With r2SCAN with HSE06 band edges, we obtain for a substitutional Pt impurity at the Sn site (Pt_Sn) in rutile tin dioxide (P42/mnm) an emission FWHM at room temperature for electron capture in charge state +1 of 0.53 eV. With DFT (r2SCAN), we obtain for tetragonal RuO2F2 (P41212) a L* value of 64, a colour parameter a* of 0.00, a b* of -3 and a colour coordinate C* (CIELAB) of 3. Calculations on tetragonal DyPrLi2O2Se2 (P4mm) with r2SCAN shifted to the HSE06 gap yield a zero-frequency electronic refractive index of 2.25, a high-frequency dielectric constant of 5.06, a refractive index at a wavelength of 589 nm of 2.34, a long-wavelength Δn of 0.090, a double refraction for 589 nm light of 0.104 and a νd of 19. With r2SCAN+rVV10, we obtain for amorphous Si62H24N7O7 at 2.115 g/cm³ (remark: a learned potential made the glass; the alloy has partly unmixed) a p of 1.3 GPa. Calculations on rhombohedral In4SeS (R-3m) (superlattice with a 2 + 2 repeat) with hybrid DFT (HSE06) yield a calculated energy band gap of 0.00 eV. With DFT (r2SCAN), we obtain for a (10-12)-oriented surface of trigonal RhRuTc6Y4 (P-3m1) an E_vac − EF of 3.35 eV. With DFT-PBEsol, we obtain for orthorhombic Ni2Nb (Immm) a lowest zone-center optical phonon frequency (negative if imaginary) of 167.0 cm⁻¹, a λe-ph of 0.511 and an electronic mean free path ℓ at room temperature of 5.789 nm. With hybrid DFT (HSE06), we obtain for H in an interstitial position (H_i) in monoclinic In2Cu2Se3S (C2) a (+1/0) CTL above the VBM of 0.88 eV and a (+1/0) CTL below the CBM of 0.00 eV. Calculations on a (001) slab of ZrTl2Br6 (thickness ≈ 12 Å, indices referred to the ordered cell) with DFT-PBEsol yield an E_vac − E_CBM of 4.02 eV. Calculations on monoclinic Br2ICl (C2/m) with PET-OMAD-S+D3(BJ) (machine-learned potential) yield an incompressibility of 15 GPa. Calculations on MgTiF6 (Fm-3m) with DFT (r2SCAN) (remark: doubtful) yield a hole conductivity effective mass (directional harmonic mean) of 3.053 m₀. Calculations on orthorhombic KRbCs2H4 (Cmmm) with hybrid DFT (HSE06) yield an incompressibility of 11 GPa. With DFT (r2SCAN), we obtain for tetragonal IrCaAs (I41md) an optical absorption per unit volume of a small spherical particle in water between 400 and 700 nm of 19 μm²/μm³ and an optical absorption per unit volume of a small spherical particle in water between 700 and 1350 nm of 7.6 μm²/μm³. Calculations on cubic FeTeSe (P213) with r2SCAN+rVV10 yield a shear modulus of 95 GPa and an elastic modulus (E) of 223 GPa. Calculations on a vacancy of O next to interstitial H in HfO2 (Pca21) with hybrid DFT (HSE06) yield an Eb ((V_O–H_i)[+3] from V_O[+2] + H_i[+1], positive = bound) of -0.13 eV, an Eb ((V_O–H_i)[-1] from V_O[0] + H_i[-1], positive = bound) of 0.73 eV and an Eb ((V_O–H_i)[-3] from V_O[-2] + H_i[-1], positive = bound) of 0.53 eV. Calculations on Li in an interstitial position (Li_i) in beta-beryllium oxide (growth conditions giving the lowest defect formation energy) with r2SCAN with HSE06 band edges yield a defect formation energy with EF halfway between the VBM and CBM of 1.44 eV. With GFN1-xTB (tight binding), we obtain for monoclinic Al5Ga3P5As3 (Cm) an incompressibility of 66 GPa. Calculations on monoclinic HfCe2Cs2S6 (C2/m) with r2SCAN+rVV10 yield a Hf–S nearest-neighbor distance of 2.57 Å, a Ce–S nearest-neighbor distance of 2.85 Å and a Cs–S nearest-neighbor distance of 3.46 Å. With r2SCAN+rVV10, we obtain for the Co2Si(001)/Ca2Si(001) interface a shortest distance across the interface of 2.29 Å and an interface dipole potential of 2.20 eV. Calculations on tetragonal Ga3CuAs2Te2 (P-4m2) with the study of doping limits (r2SCAN+rVV10, against HSE06's band edges) yield an n-type pinning energy below the CBM of 0.411 eV and an E_pin(p-type) − E_VBM of -0.41 eV. Calculations on orthorhombic RuCuF5 (Imm2) with DFT (r2SCAN) yield a net magnetization of 0.29 μB per atom. Calculations on triclinic Pd13Si2 (P-1) with DFT-PBEsol (remark: without LO-TO splitting) yield an ω_max(Γ) of 359 cm⁻¹. With PET-OMat-S (machine-learned potential), we obtain for a neutral vacancy on the Nb sublattice (V_Nb) (next to 2 Nb and 6 Ru) in trigonal RuNb2 (P-3m1) (54-atom host supercell, Ru-rich regime) a ΔEf of 2.32 eV. Calculations on tetragonal LiCsCl2 (P4/nmm) with r2SCAN+rVV10 yield a cell volume per atom of 27.7 Å³/atom. With non-SCC DFTB+LJ (tight binding), we obtain for monoclinic C22H14N2 (P21/c) (4 GPa) (remark: doubtful) a me* of 5.05 m₀. With r2SCAN+U, we obtain for triclinic Na2CoSe2O8 (P-1) a me* of 0.65 m₀. With DFT (r2SCAN), we obtain for monoclinic GaCoCe (C2/m) a shear modulus of 48 GPa and an elastic modulus (E) of 122 GPa. Calculations on Ag2CuInS4 (I-4) with hybrid DFT (HSE06) yield a calculated energy band gap of 0.00 eV. With DFT (r2SCAN), we obtain for tetragonal Ni14TaTi (P4/mmm) a Ti 3d contribution to N(EF) in states per eV per Ti atom of 0.24, a Ta 5d contribution to N(EF) in states per eV per Ta atom of 0.26 and a Ni 3d contribution to N(EF) in states per eV per Ni atom of 0.76. Calculations on cubic SnAg3 (Pm-3m) with DFT (r2SCAN) yield a spectral reflectance R(λ) at 450 nm of 63 %, a spectral reflectance R(λ) at 550 nm of 61 %, a spectral reflectance R(λ) at 633 nm of 80 % and a spectral reflectance R(λ) at 650 nm of 82 %. With r2SCAN+U shifted to the HSE06 gap, we obtain for monoclinic ZnMn3P4O14 (P21/c) a zero-frequency electronic refractive index of 1.71, a high-frequency dielectric constant of 2.93, a refractive index at a wavelength of 589 nm of 1.73, a long-wavelength Δn of 0.008, a double refraction for 589 nm light of 0.009 and a νd of 62. With PET-MAD-S 1.6+D3(BJ) (machine-learned potential), we obtain for rhombohedral Al2SeS (R3m) (remark: without LO-TO splitting) an ω_max(Γ) of 454 cm⁻¹.